{"compound": "HfVCr2N2", "space_group": "Amm2", "system": "on the lattice of HfVMo2N2", "method": "v2-sregTM", "remark": "doubtful", "calculated band gap [eV]": 0.00}
{"compound": "CdLuAsS", "space_group": "R3m", "system": "on the lattice of CdInAsS", "method": "LDA", "calculated band gap [eV]": 0.65}